{"formula": "Lu2IrGeTe", "sg": "R3m", "xc": "r2SCAN meta-GGA", "magnetic moment per formula unit [μB]": 0.00}
{"formula": "C14H26NiO6", "sg": "P-1", "xc": "PBEsol+SOC", "magnetic moment per formula unit [μB]": 2.00}
{"formula": "ZnSe", "sg": "P3", "xc": "r2SCAN+rVV10", "magnetic moment per formula unit [μB]": 0.00}
{"formula": "FeCo2Ni2Pd3", "sg": "Pm", "xc": "DFT (PBE)", "remark": "another spin order may be lower", "magnetic moment per formula unit [μB]": 8.81}
{"formula": "FeSb", "sg": "Cmcm", "xc": "r2SCAN meta-GGA", "magnetic moment per formula unit [μB]": 0.00}
{"formula": "CaZn4Ga2Ge2", "sg": "P4/mmm", "xc": "r2SCAN meta-GGA", "magnetic moment per formula unit [μB]": 0.00}
{"formula": "V4BiO10", "sg": "C2/m", "xc": "r2SCAN meta-GGA", "remark": "another spin order may be lower", "magnetic moment per formula unit [μB]": 3.0}
{"formula": "Y2Pt8B", "sg": "Amm2", "xc": "r2SCAN meta-GGA", "magnetic moment per formula unit [μB]": 0.00}